{"compound": "TaNbRu5Rh", "space_group": "Pmm2", "method": "PET-OMat-S (machine-learned potential)", "volume of the unit cell (Z = 1) [Å³]": 118.4, "volume per atom [Å³]": 14.80}
{"compound": "orthorhombic Ba1 Se2 Zn1", "space_group": "Pnma", "method": "r2SCAN+rVV10", "unit-cell volume [Å³]": 463.2, "number of atoms in the cell": 16}
{"compound": "monoclinic Ga2 Ge1 Sr2", "space_group": "C2/m", "method": "PET-MAD-S 1.6 (machine-learned potential)", "unit cell volume (Z = 4) [Å³]": 540.9, "volume per atom [Å³]": 27.04}
{"compound": "triclinic C12H12Br2Cl2AuN2", "space_group": "P-1", "method": "r2SCAN+rVV10", "volume of the unit cell [Å³]": 376.8, "number of formula units Z": 1}
{"compound": "orthorhombic As2 Mo2 O9", "space_group": "Pbcn", "method": "r2SCANh", "unit-cell volume [Å³]": 711.4, "number of atoms in the cell": 52}
{"compound": "tetragonal Cr1 Fe1 Pd14", "space_group": "P4/mmm", "method": "r2SCAN", "cell volume (Z = 1) [Å³]": 236.0}
{"compound": "orthorhombic Fe1 In1 O5 Sr2", "space_group": "Ima2", "method": "r2SCAN", "conventional cell volume (Z = 4) [Å³]": 529.6}
{"compound": "rhombohedral F6 Li1 Lu1 Tl2", "space_group": "R-3m", "method": "HSE06", "volume of the unit cell (hexagonal axes) [Å³]": 1053, "number of formula units Z": 6, "volume per atom [Å³]": 17.55}
{"compound": "rhombohedral Nb2 O8 Sr3", "space_group": "R-3m", "method": "r2SCAN", "cell volume (hexagonal axes) [Å³]": 611.5, "number of atoms in the cell": 39, "volume per atom [Å³]": 15.68}
{"compound": "VB", "space_group": "I41/amd", "method": "r2SCAN", "unit cell volume [Å³]": 143.4, "number of atoms in the cell": 16, "volume per atom [Å³]": 8.961}
{"compound": "orthorhombic C1 Ge1 Mg1 S1", "space_group": "Pmm2", "method": "rSCAN", "cell volume (4 atoms) [Å³]": 66.89, "volume per atom [Å³]": 16.72}
{"compound": "rhombohedral Al1 O3 V1", "space_group": "R-3", "method": "HSE06", "cell volume V (hexagonal axes) [Å³]": 278.1, "number of atoms in the cell": 30}
{"compound": "GeZrO4", "space_group": "Pmmn", "method": "MACE-MPA-0 (machine-learned potential)", "remark": "doubtful: it relaxed to a cell whose proportions differ from the given one's by over 8%", "conventional cell volume [Å³]": 136.9, "number of formula units Z": 2, "volume per atom [Å³]": 11.41}
{"compound": "cubic Ga1 Se1", "space_group": "Fm-3m", "method": "vdW-DF-C09", "unit cell volume [Å³]": 166.8, "number of atoms in the cell": 8}
{"compound": "K3RhCl6", "space_group": "P21/c", "method": "r2SCAN+rVV10", "unit cell volume [Å³]": 536.8, "number of formula units Z": 2}
{"compound": "tetragonal La1 Sb1 Te1", "space_group": "P4/nmm", "method": "PET-OMat-S (machine-learned potential)", "cell volume (Z = 2) [Å³]": 188.6}
{"compound": "triclinic Co2 Cu1 Na1 O4", "space_group": "P-1", "method": "PBEsol", "remark": "doubtful: it relaxed to a cell whose proportions differ from the given one's by over 8%", "conventional cell volume [Å³]": 72.13, "number of atoms in the cell": 8, "volume per atom [Å³]": 9.016}
{"compound": "monoclinic Mo2 N3 W1", "space_group": "C2/m", "method": "r2SCAN", "cell volume [Å³]": 789.8, "number of formula units Z": 12}
{"compound": "tetragonal Hf1 S1 Si1", "space_group": "P4/nmm", "method": "r2SCAN", "conventional cell volume [Å³]": 99.78, "number of atoms in the cell": 6}
{"compound": "rhombohedral BiAlO3", "method": "MACE-MPA-0 (machine-learned potential)", "unit cell volume (hexagonal axes) [Å³]": 348.5, "number of atoms in the cell": 30}
{"compound": "trigonal Al2 In1 N6 Sc3", "space_group": "P3m1", "method": "SevenNet-0 (machine-learned potential)", "cell volume V [Å³]": 162.0, "number of formula units Z": 1}
{"compound": "BaSi", "space_group": "Cmcm", "method": "optB86b-vdW", "cell volume V (8 atoms) [Å³]": 244.9, "volume per atom [Å³]": 30.61}
{"compound": "monoclinic As1 B2 Co4 P1 W4", "space_group": "Pm", "method": "PBEsol", "volume of the conventional unit cell [Å³]": 135.5, "number of formula units Z": 1}
{"compound": "monoclinic Ge1 Si1 Ti2", "space_group": "C2/m", "method": "LDA", "unit cell volume [Å³]": 115.9, "number of formula units Z": 2}